formula & symmetry & case & theory & remark & result \\
\hline
CuAl2Cl8 & P2_1/c & - & r2SCAN+rVV10 & - & hull distance 33 meV per atom; E_coh per atom 3.55 eV/atom; volumetric mass density 2.39 g/cm^3 \\
NaAlTe2 & C2 & - & r²SCAN & - & volume per atom 37.9 Å³/atom \\
BaCaMgP2 & Cmc2_1 & hole-type charge carriers & r2SCAN+SOC & The undoped crystal's own electrons and holes change the coefficient by 10 μV/K or more up to 10¹⁸ per cm³ at 900 K, and the second set's often at heavier doping and lower temperature too. Those values hang on the gap, and on giving electrons and holes the same relaxation time. r2SCAN usually makes a gap too narrow. HSE06 gives these bands a gap of 1.38 eV & S at carrier concentration 1e+18 cm⁻³ and T = 600 K 559 μV/K; S at carrier concentration 1e+19 cm⁻³ and T = 600 K 363 μV/K; S at carrier concentration 1e+20 cm⁻³ and T = 600 K 185 μV/K; S at carrier concentration 1e+21 cm⁻³ and T = 600 K 67 μV/K \\
PbTeO4 & C2/c & - & r²SCAN & - & volume per atom 13.5 Å³/atom \\